Calculated properties

MgV2O6 [No. 12] by PET-MAD-S 1.6 (machine-learned potential) -> conventional cell volume (18 atoms) 201.1 Å³
c-BP by r2SCAN+D3(BJ) -> conventional cell volume (8 atoms) 92.30 Å³
MgNi4P2 [No. 136] by DFT (r2SCAN) -> conventional cell volume 168.4 Å³, number of formula units Z 2
Zr4CoNi [No. 97] by DFT (r2SCAN) -> conventional cell volume 220.1 Å³, number of atoms in the cell 12
L12 Pt3Zn [No. 221] by DFT (PBE) -> conventional cell volume 60.65 Å³, number of formula units Z 1, volume per atom 15.16 Å³
ordered Zr0.25Ti0.75C [No. 221] by PET-OMAD-S (machine-learned potential) -> conventional cell volume 85.82 Å³, number of atoms in the cell 8
Tm3Bi13O24 [R3] by DFT (r2SCAN) -> conventional cell volume (hexagonal axes) 2050 Å³, number of formula units Z 3
Mo5Ge3 [No. 140] by DFT (PBE) -> conventional cell volume 488.0 Å³, number of atoms in the cell 32
Mo2Ga2C [P63/mmc] by PET-OMAD-S (machine-learned potential) -> conventional cell volume 141.6 Å³, number of atoms in the cell 10
K2NiSn2O6 [C2221] by PBE+U -> conventional cell volume (Z = 4) 835.1 Å³
Sr2HfO4 [No. 64] by DFT (r2SCAN) -> conventional cell volume (Z = 4) 425.6 Å³
monoclinic AlGaO3 [No. 12] by DFT (PBEsol) -> conventional cell volume (20 atoms) 202.0 Å³
Ac4Cd4As3PO4 [No. 107] by SevenNet-0 (machine-learned potential) -> conventional cell volume 709.2 Å³, number of formula units Z 2
HfIrSi [Pnma] by DFT (r2SCAN) -> conventional cell volume (Z = 4) 188.3 Å³
Cu2ScAlO4 [P-3m1] by MACE-MPA-0 (machine-learned potential) -> conventional cell volume 94.01 Å³, number of atoms in the cell 8
K2YScS4 [No. 10] by DFT (r2SCAN) -> conventional cell volume 195.7 Å³, number of formula units Z 1, volume per atom 24.46 Å³